DFT results

We ran r2SCAN with HSE06 band edges on a B_{Hf} center in monoclinic hafnium oxide [P2_1/c, monoclinic] and found that its ZPL (e⁻ capture at q = 0) is 4.55 eV, its reorganization energy for electron capture by the q = 0 defect is 1.27 eV, its ⟨ħω⟩ (e⁻ capture, initial q = 0) is 59 meV, its lower limit of the Huang-Rhys parameter for electron capture at q = 0 is 21.5, its classical electron capture barrier for charge state 0 is 2.12 eV and its free-to-bound emission peak (radiative electron capture, initial q = 0) is 3.28 eV.